Simulation summary

Li2Cu3 (space group P-1) was studied in r2SCAN, where its bulk modulus equals 73 GPa. Within r2SCAN, PaO(PO4) (space group C2/c) is found to have an electrons per atom (filled shells, O 2p) of 4.8 and a band centre from the valence band top (filled shells, O 2p) of -2.43 eV. Within r2SCAN, SrEuTl2 (space group P4/mmm) is found to have a unscreened plasma energy of free electrons of 4.34 eV, a least unscreened plasma energy over polarisations of 3.89 eV, a lowest plasmon of 10.18 eV, a plasmonic quality −ε1/ε2 at 633 nm of 0.59, a sunlight absorbed by an opaque piece of 34 % and a daylight through a 10 nm film of 32 %. Within HSE06, interstitial H in Ca3SbBO3 (space group P63/mmc) is found to have a transition level above valence band (+1/-1) of 1.28 eV and a transition level below conduction band (+1/-1) of 1.62 eV. Within r2SCAN, UMn2 (space group Fd-3m) (remark: doubtful) is found to have an energy of formation of 0.03 eV/atom. P on N's site in zinc-blende GaN (space group F-43m) was studied in r2SCAN with HSE06 band edges, where its zero phonon line (electron capture at charge +1) equals 2.34 eV, its relaxation energy (electron capture at charge +1) equals 0.28 eV, its mean phonon energy (electron capture at charge +1) equals 61 meV, its lower bound on the Huang Rhys factor (electron capture at charge +1) equals 4.6, its classical barrier to nonradiative capture (electron capture at charge +1) equals 3.71 eV and its emission peak if radiative (electron capture at charge +1) equals 2.05 eV. TaCuSi2 (space group P4/nmm) was studied in r2SCAN, where its lowest optical phonon at the zone centre (negative if imaginary) equals 108.7 cm⁻¹. Within r2SCAN+rVV10, KYGeSe4 (space group P21) is found to have a volume of 28.1 Å³/atom.